r²SCAN+rVV10 predicts that Cs2HgTiS4 in Fddd, No. 70 has an EFG V_zz (Cs) of 3.37 ×10²¹ V/m², an electric field gradient asymmetry η at the cesium nucleus of 0.41, an absolute value of the nuclear quadrupole coupling constant of cesium of 0.279 MHz, a highest zero-field quadrupole resonance frequency of the Cs nuclei of 0.059 MHz, an EFG V_zz (Ti) of 2.06 ×10²¹ V/m² and an electric field gradient asymmetry η at the titanium nucleus of 0.54. r²SCAN predicts that ScRuIrSi in F-43m, No. 216 has a density of states at the Fermi energy including spin-orbit interaction of 0.03 per eV per atom and a binding energy per atom relative to free atoms (SOC included) of 6.16 eV/atom. r²SCAN+rVV10 predicts that a film of orthorhombic Ru2Si(001) on cubic ScSb(100) has a work of separation W_sep of 2.13 J m⁻², a shortest film–substrate distance of 2.57 angstrom and a contact potential difference of 0.439 eV. r²SCAN+U+rVV10 predicts that Fe5(TeO3)6Cl2 in P1 has a μ_0M_s of 0.38 T. r²SCAN + SOC gives MgCdSn2P4 in I-4, No. 82 an intrinsic Seebeck coefficient at 900 K of -409 μV/K. r²SCAN predicts that Y5ScCu6 in Immm, No. 71 has an unscreened free-carrier plasma energy ħω_p of 4.44 eV, a minimum unscreened plasma energy over polarizations of 4.37 eV, a lowest-energy plasmon of 12.13 eV, a −ε_1/ε_2 at 633 nm of 0.44, a solar absorptivity of the opaque material of 39 % and a visible light transmittance of a 10 nm film of 49 %. r²SCAN shifted to the HSE06 gap gives LaB2O4Br in P-1, No. 2 a refractive index at 35° from [001] at a wavelength of 589 nm of 1.81, a 589 nm refractive index along an indicatrix axis inclined at 52° to a of 1.83 and a 589 nm refractive index along an indicatrix axis inclined at 39° to a of 1.84. r²SCAN predicts that Mg2Pd3Sn2 in R3m, No. 160 has an interband part of Im ε(ω) at a photon energy of 3 eV of 6.8 and an interband part of Im ε(ω) at a photon energy of 5 eV of 5.6.